Zn$_2$MgO$_3$ in Cmc2$_1$ / Boltzmann equation in r²SCAN / wave-like tunneling fraction of the lattice thermal conductivity at room temperature from the Boltzmann transport equation with r2SCAN 0.77 % / ratio of maximum to minimum directional lattice thermal conductivity at room temperature from the Boltzmann transport equation with the r2SCAN functional 1.25 / lowest principal lattice thermal conductivity at room temperature from the phonon Boltzmann equation with r2SCAN force constants 23.91 W/(m·K) / mean relative phonon linewidth at room temperature (BTE, r2SCAN) 0.95 % / r2SCAN BTE lattice thermal conductivity at room temperature, averaged over x, y and z 26.33 W/(m·K) / r2SCAN orientationally averaged lattice thermal conductivity κ$_{lat}$ for 20 nm grains at room temperature 6 W/(m·K)
ordered Mg$_{0.5}$Cd$_{0.5}$Te$_{0.5}$Se$_{0.5}$ in R3m / Boltzmann equation in r²SCAN+rVV10 / wave-like tunneling fraction of the lattice thermal conductivity at room temperature from the Boltzmann transport equation with r2SCAN 0.84 % / ratio of maximum to minimum directional lattice thermal conductivity at room temperature from the Boltzmann transport equation with the r2SCAN functional 1.25 / lowest principal lattice thermal conductivity at room temperature from the phonon Boltzmann equation with r2SCAN force constants 5.61 W/(m·K) / r2SCAN+vdW average phonon linewidth-to-frequency ratio at room temperature 1.5 % / r2SCAN BTE lattice thermal conductivity at room temperature, averaged over x, y and z 6.55 W/(m·K)
In$_2$SrAs$_2$ in P2/m / Boltzmann equation in r²SCAN / wave-like tunneling fraction of the lattice thermal conductivity at room temperature from the Boltzmann transport equation with r2SCAN 5.63 % / ratio of maximum to minimum directional lattice thermal conductivity at room temperature from the Boltzmann transport equation with the r2SCAN functional 1.64 / lowest principal lattice thermal conductivity at room temperature from the phonon Boltzmann equation with r2SCAN force constants 2.22 W/(m·K) / mean relative phonon linewidth at room temperature (BTE, r2SCAN) 1.23 % / r2SCAN BTE lattice thermal conductivity at room temperature, averaged over x, y and z 2.86 W/(m·K)
AlGa$_2$Te$_3$ in C2/m / Boltzmann equation in r²SCAN+D4 / wave-like tunneling fraction of the lattice thermal conductivity at room temperature from the Boltzmann transport equation with r2SCAN 1.00 % / r2SCAN BTE lattice thermal conductivity at room temperature, averaged over x, y and z 5.72 W/(m·K) / r2SCAN+vdW average phonon linewidth-to-frequency ratio at room temperature 0.8 % / lowest principal lattice thermal conductivity at room temperature from the phonon Boltzmann equation with r2SCAN force constants 0.84 W/(m·K) / r2SCAN+rVV10 anisotropy ratio (max/min) of the lattice thermal conductivity at room temperature 13.6
SrSiO3 in R-3m / Boltzmann equation in r²SCAN / wave-like tunneling fraction of the lattice thermal conductivity at room temperature from the Boltzmann transport equation with r2SCAN 6.47 % / r2SCAN anisotropy ratio (max/min) of the lattice thermal conductivity κ$_L$ at room temperature 1.2 / κ$_{lat}$ along the lowest-conductivity axis (T = 300 K, r²SCAN) 7.60 W/(m·K) / mean relative phonon linewidth at room temperature (r2SCAN) 1.8 % / r2SCAN BTE lattice thermal conductivity at room temperature, averaged over x, y and z 8.10 W/(m·K)
ScLa$_3$O$_6$ in R$\bar{3}$ / Boltzmann equation in r²SCAN / wave-like tunneling fraction of the lattice thermal conductivity at room temperature from the Boltzmann transport equation with r2SCAN 7.83 % / ratio of maximum to minimum directional lattice thermal conductivity at room temperature from the Boltzmann transport equation with the r2SCAN functional 1.14 / lowest principal lattice thermal conductivity at room temperature from the phonon Boltzmann equation with r2SCAN force constants 4.90 W/(m·K) / mean relative phonon linewidth at room temperature (BTE, r2SCAN) 2.72 % / r2SCAN BTE lattice thermal conductivity at room temperature, averaged over x, y and z 5.35 W/(m·K) / r2SCAN orientationally averaged lattice thermal conductivity κ$_{lat}$ for 20 nm grains at room temperature 1.99 W/(m·K)
Rh$_2$O$_3$ in Pbcn / Boltzmann equation in r²SCAN / wave-like tunneling fraction of the lattice thermal conductivity at room temperature from the Boltzmann transport equation with r2SCAN 1.00 % / ratio of maximum to minimum directional lattice thermal conductivity at room temperature from the Boltzmann transport equation with the r2SCAN functional 1.18 / lowest principal lattice thermal conductivity at room temperature from the phonon Boltzmann equation with r2SCAN force constants 44.01 W/(m·K) / mean relative phonon linewidth at room temperature (BTE, r2SCAN) 0.40 % / r2SCAN BTE lattice thermal conductivity at room temperature, averaged over x, y and z 48.72 W/(m·K) / r2SCAN orientationally averaged lattice thermal conductivity κ$_{lat}$ for 20 nm grains at room temperature 9.45 W/(m·K)
Y$_2$O$_4$ in C2/m / Boltzmann equation in r²SCAN / wave-like tunneling fraction of the lattice thermal conductivity at room temperature from the Boltzmann transport equation with r2SCAN 1.12 % / ratio of maximum to minimum directional lattice thermal conductivity at room temperature from the Boltzmann transport equation with the r2SCAN functional 1.21 / lowest principal lattice thermal conductivity at room temperature from the phonon Boltzmann equation with r2SCAN force constants 15.49 W/(m·K) / mean relative phonon linewidth at room temperature (BTE, r2SCAN) 1.23 % / Tr(κ$_L$)/3 (r2SCAN, T = 300 K) 17.51 W/(m·K)
LaB3O6 in C2/c / Boltzmann equation in r²SCAN / wave-like tunneling fraction of the lattice thermal conductivity at room temperature from the Boltzmann transport equation with r2SCAN 7.44 % / ratio of maximum to minimum directional lattice thermal conductivity at room temperature from the Boltzmann transport equation with the r2SCAN functional 3.01 / κ$_{lat}$ along the lowest-conductivity axis (T = 300 K, r²SCAN) 3.40 W/(m·K) / mean relative phonon linewidth at room temperature (BTE, r2SCAN) 1.65 % / r2SCAN BTE lattice thermal conductivity at room temperature, averaged over x, y and z 5.70 W/(m·K)
Bi$_{10}$Se$_3$ in R$\bar{3}$m / Boltzmann equation in r²SCAN+D4 / wave-like tunneling fraction of the lattice thermal conductivity at room temperature from the Boltzmann transport equation with r2SCAN 11.64 % / r2SCAN+vdW average phonon linewidth-to-frequency ratio at room temperature 3.2 %
InScS$_3$ in Cmc2$_1$ / Boltzmann equation in r²SCAN+rVV10 / wave-like tunneling fraction of the lattice thermal conductivity at room temperature from the Boltzmann transport equation with r2SCAN 2.24 % / ratio of maximum to minimum directional lattice thermal conductivity at room temperature from the Boltzmann transport equation with the r2SCAN functional 5.97 / lowest directional κ$_L$ at room temperature (r2SCAN+vdW) 1.39 W/(m·K) / r2SCAN+vdW average phonon linewidth-to-frequency ratio at room temperature 1.8 % / r2SCAN BTE lattice thermal conductivity at room temperature, averaged over x, y and z 5.23 W/(m·K)
SnGa$_2$Te in I$\bar{4}$2d / Boltzmann equation in r²SCAN+rVV10 / wave-like tunneling fraction of the lattice thermal conductivity at room temperature from the Boltzmann transport equation with r2SCAN 1.65 % / ratio of maximum to minimum directional lattice thermal conductivity at room temperature from the Boltzmann transport equation with the r2SCAN functional 1.15 / lowest principal lattice thermal conductivity at room temperature from the phonon Boltzmann equation with r2SCAN force constants 8.45 W/(m·K) / mean relative phonon linewidth at room temperature (BTE, r2SCAN) 1.20 % / mean phonon thermal conductivity κ$_{ph}$ at room temperature calculated using r2SCAN with van der Waals corrections 9.31 W/(m·K)
ordered Mg$_{0.25}$Zn$_{0.75}$Te in I$\bar{4}$2m / Boltzmann equation in r²SCAN+rVV10 / wave-like tunneling fraction of the lattice thermal conductivity at room temperature from the Boltzmann transport equation with r2SCAN 0.71 % / ratio of maximum to minimum directional lattice thermal conductivity at room temperature from the Boltzmann transport equation with the r2SCAN functional 1.03 / lowest principal lattice thermal conductivity at room temperature from the phonon Boltzmann equation with r2SCAN force constants 12.75 W/(m·K) / r2SCAN+vdW average phonon linewidth-to-frequency ratio at room temperature 1.0 % / r2SCAN BTE lattice thermal conductivity at room temperature, averaged over x, y and z 13.02 W/(m·K)
TiSc$_2$O$_5$ in Cmc2$_1$ / Boltzmann equation in r²SCAN / wave-like tunneling fraction of the lattice thermal conductivity at room temperature from the Boltzmann transport equation with r2SCAN 7.08 % / r2SCAN anisotropy ratio (max/min) of the lattice thermal conductivity κ$_L$ at room temperature 1.24 / κ$_{lat}$ along the lowest-conductivity axis (T = 300 K, r²SCAN) 7.75 W/(m·K) / mean relative phonon linewidth at room temperature (r2SCAN) 2.3 % / r2SCAN BTE lattice thermal conductivity at room temperature, averaged over x, y and z 8.94 W/(m·K)